Simulation summary

perturbation theory (r²SCAN) predicts that Ca2BiScO6 (P21/c, no. 14) has an electronic permittivity, as AMSET was given it of 4.4. DD-RSH-CAM gives the point defect Cl_{S} in Ag3Cu3P2S8 (P1, no. 1) (Wyckoff position 1a (0.4, 0.5, 0.78)) (remark: further charges may be stable) a transition level above valence band (+1/-1) of 1.49 eV and a transition level below conduction band (+1/-1) of 1.29 eV. r²SCAN+rVV10 predicts that amorphous As31Se52Te17 (remark: a learned potential made the glass; this method failed its lab check; its conductivities tend to be low) has a Allen-Feldman thermal conductivity (600 K) of 0.143 W/(m K). r²SCAN+U+rVV10 gives Ta2VF12 (P-1, no. 2) an elastic constant (C24) of 1.3 GPa, an elastic constant (C25) of -0.1 GPa, an elastic constant (C26) of 0.9 GPa, an elastic constant (C34) of -0.4 GPa, an elastic constant (C35) of -4.5 GPa and an elastic constant (C36) of 2.3 GPa. DFT-PBEsol gives Y2AlSi3 (Imm2) a density of states within about 0.2 eV of the Fermi level of 0.443 states/eV per atom, a shear modulus (Hill average) of 39.19 GPa, a Young's modulus (Hill average) of 102.8 GPa, a Drude plasma energy (mean over directions) of 4.398 eV, a resistivity times mean free path, ρλ (mean over directions) of 15.48 10⁻¹⁶ Ω m² and a Poisson's ratio (Hill average) of 0.311. hybrid DFT (HSE06) gives AlBO3 (aluminium orthoborate) (C2/c, no. 15) a calculated band gap of 8.6 eV. DFT (r2SCAN) gives the point defect Si_{Ge} (site 2 of 3) in Ti3Ta3Ge4 (C2, no. 5) (1 out of 12) a density of states within about 0.4 eV of the Fermi level of 0.356 states/eV per atom. r²SCAN+rVV10 predicts that Mo3VSe4Te4 (Pm) has a shortest distance from Te to its first shell of neighbours of 2.682 Å and a longest distance from Te to its first shell of neighbours of 2.729 Å. r²SCAN+rVV10 predicts that Sr2SnN (Cmcm, no. 63) has a states at the Fermi level per eV per atom of its element (Sr 4d) of 0.073, a states at the Fermi level per eV per atom of its element (Sn 5s) of 0.050, a states at the Fermi level per eV per atom of its element (Sn 5p) of 0.49 and a states at the Fermi level per eV per atom of its element (N 2p) of 0.20. r²SCAN+rVV10 with HSE06 band edges gives the point defect Cl_{i} in HgCd3Cl8 (R-3m, no. 166) a transition level above valence band (+1/0) of 1.77 eV, a transition level below conduction band (+1/0) of 2.01 eV, a transition level above valence band (0/-1) of 2.04 eV and a transition level below conduction band (0/-1) of 1.74 eV. r²SCAN+rVV10 gives a-S62Ge38 (remark: a learned potential made the glass; this method failed its lab check; its conductivities tend to be low) a Allen-Feldman thermal conductivity (100 K) of 0.178 W/(m K), a Allen-Feldman thermal conductivity (150 K) of 0.202 W/(m K), a Allen-Feldman thermal conductivity (200 K) of 0.216 W/(m K), a Allen-Feldman thermal conductivity (250 K) of 0.224 W/(m K), a Allen-Feldman thermal conductivity (400 K) of 0.234 W/(m K) and a Allen-Feldman thermal conductivity (500 K) of 0.236 W/(m K). DFT (r2SCAN) predicts that Ge (111) contacted by PdCoO2 has an interface energy of -1.86 J/m². DFT (r2SCAN) predicts that HfRh4Zn2In (P4/mmm, no. 123) has an elastic constant (C11) of 304 GPa, an elastic constant (C12) of 116 GPa, an elastic constant (C13) of 153 GPa, an elastic constant (C33) of 267 GPa, an elastic constant (C44) of 96.4 GPa and an elastic constant (C66) of 69.3 GPa. r²SCAN+rVV10 gives P63/mmc Ti2AlN(0001) on Fm-3m HfO2(111) (remark: this method failed a lab check: work of separation) a work of separation of 2.05 J/m². r²SCAN+rVV10 predicts that YMnTe3 (P21/m) (at 300 K) has a frequency below which heat is carried (50%) of 35 cm-1 and a frequency below which heat is carried (90%) of 89 cm-1. r²SCAN+rVV10 gives MgZrSe3 (P21/m) a mean Bader charge (Mg) of 1.67 e, a mean Bader charge (Zr) of 2.04 e and a mean Bader charge (Se) of -1.24 e.